Calculated properties

Crystal  Space group  System  Theory  Remark  Result  lab value
TiNi3  P63/mmc  -  r2SCAN  -  Ti 3d PDOS per atom integrated over occupied states 3.0; centroid of the occupied Ti 3d PDOS (EF = 0) -2.81 eV; Ni 3d PDOS per atom integrated over occupied states 8.8; centroid of the occupied Ni 3d PDOS (EF = 0) -2.33 eV  -
Fe5CoGa2  P-4m2, tetragonal  double counting: fixed, bands: pbesol, kelvin: 600  PBEsol+DMFT at 600 K with a fixed double counting  -  magnetic-ion PDOS normalized to the total DOS at the poorer DMFT gap edge (0 when the gap is absent or determined by a wide band) 0.00 %; mean persistent Fe moment (DMFT) 1.71 μB  -
high-temperature clinoenstatite (MgSiO3)  C2/c  -  r2SCAN  -  E_form -3.06 eV per atom  MgSiO3 (enstatite, Pbca): formation enthalpy = -1545.6 kJ/mol (298.15 K)
FeRh2Zn  Fm-3m  (210) surface  r2SCAN  -  surface energy σ 2.35 J/m^2  -
YPuCl6  C2, monoclinic  -  r2SCAN+rVV10 shifted to the HSE06 gap  -  direct absorption onset at α = 1 μm⁻¹ 3.70 eV; calculated absorption edge offset above Eg 0.14 eV; direct absorption onset at α = 10 μm⁻¹ 6.00 eV; optical absorption coefficient for vertical transitions at a wavelength of 589 nm 0.00 per μm; ideal solar conversion efficiency of a 0.5 micron thick PV cell without phonon-assisted absorption 0.3 %  -
V3Ti  Cmmm, orthorhombic  -  PET-OMat-S (machine-learned potential)  -  maximum phonon frequency at Γ (simulation cell) 233.7 1/cm  -
RbScHBP2O9  P-1, triclinic  -  HSE06  -  calculated direct band gap 7.08 eV  -
Fe3CoPd4  C2/m, monoclinic  -  r2SCAN  -  mean Bader basin volume V_Bader of Fe 11.0 Å3; mean Bader basin volume V_Bader of Co 11.4 Å3; mean Bader basin volume V_Bader of Pd 16.1 Å3  -
CuFe2InSe4  I-42m  -  r2SCAN  -  B/G ratio 2.99; longitudinal elastic wave velocity (vl) 4.06 km/s; vt 1.95 km/s; average elastic wave velocity vm 2.19 km/s; Debye temperature (ΘD) 228 K; amorphous limit of the lattice thermal conductivity 0.54 W/(m K)  -
O1-nickel(IV) oxide  -  Al atom occupying a Ni lattice site (Al_Ni)  r2SCAN+rVV10, against HSE06's band edges  -  acceptor charge transition level referenced to the VBM 0.31 eV; deepest defect level measured from the nearest band edge 0.31 eV; photon energy ħω_max at the maximum of the defect emission band 1.97 eV  -
BaLaAuSe2S  Cmcm, orthorhombic  hole transport  HSE06 + spin-orbit coupling  -  thermoelectric power at 900 K and a carrier density of 1e+18 cm⁻³ 665 μV K⁻¹; thermoelectric power at 900 K and a carrier density of 1e+19 cm⁻³ 468 μV K⁻¹; thermoelectric power at 900 K and a carrier density of 1e+20 cm⁻³ 282 μV K⁻¹; thermoelectric power at 900 K and a carrier density of 1e+21 cm⁻³ 142 μV K⁻¹  -
Sc2CS (11-20)  P63/mmc, hexagonal  thickness t = 3.4 Å  N12  doubtful: it includes the strain energy of another functional's geometry  surface energy σ 1.21 J/m^2  -
Ba2CaAg2CuF14  C2/c, monoclinic  -  r2SCAN+U  -  F 2p PDOS per atom integrated over occupied states 5.7; occupied F 2p band center relative to the valence band maximum -2.51 eV  -
SrAuSn4  Cmcm, orthorhombic  -  r2SCAN  -  mean Bader basin volume V_Bader of Sr 20.5 Å3; mean Bader basin volume V_Bader of Au 26.1 Å3; mean Bader basin volume V_Bader of Sn 29.9 Å3  -
Re(0001) on PbWO4(101) (scheelite structure)  -  -  r2SCAN+rVV10 with HSE06 band edges  -  n-type Schottky barrier 1.63 eV  -
BaRh4S8  C2/m, monoclinic  -  HSE06  -  calculated Eg 1.63 eV  -
film of hexagonal C (0001) on CaNb2O4 (011)  -  -  r2SCAN+rVV10  -  shortest nearest-neighbour distance across the interface 2.38 Å; dipole potential step across the interface 1.40 eV  -
Mn2GaSi  P4/mmm, tetragonal  lattice fixed to that of Mn2AlSi  HSE06  -  density of electronic states g(E) within roughly 0.2 eV on either side of the Fermi level 0.412 states/eV per atom; DOS spin polarization near EF -47.44 %  -
MgZrNi  P-62m, hexagonal  -  SevenNet-l3i5 (machine-learned potential)  doubtful: it relaxed to a cell whose proportions differ from the given one's by over 8%  shear modulus (VRH average) 20.98 GPa; Hill-averaged Young's modulus 59.16 GPa; c11 126.2 GPa; c12 89.27 GPa; c13 112.1 GPa; c33 133.0 GPa  -
ordered InTe0.5S0.5  R3m, rhombohedral  -  LDA  -  density of electronic states g(E) within roughly 0.2 eV on either side of the Fermi level 0.240 states/eV per atom; ⟨vF⟩ 6.605 10⁵ m/s  -
Ba2In5As5  Pnma, orthorhombic  -  r2SCAN+rVV10 shifted to the HSE06 gap  -  zero-frequency electronic refractive index 3.59; high-frequency relative permittivity 12.9; index of refraction at 589 nm 4.28; optical birefringence (λ → ∞) 0.143; Δn at 589 nm 0.280; direct absorption onset at α = 1 μm⁻¹ 1.05 eV  -
Cu2ZnGaS4  I-42m  -  r2SCAN  -  mean Bader basin volume V_Bader of Cu 13.3 Å3; mean Bader basin volume V_Bader of Zn 12.9 Å3; mean Bader basin volume V_Bader of Ga 12.5 Å3; mean Bader basin volume V_Bader of S 24.0 Å3  -
V2WCr3  Cmmm, orthorhombic  -  r2SCAN  -  modulus of elasticity in shear 88 GPa; Young's modulus E 216 GPa  -
In3NbP2Cl2  Fmm2, orthorhombic  -  rev-vdW-DF2  -  E_form -0.40 eV per atom  -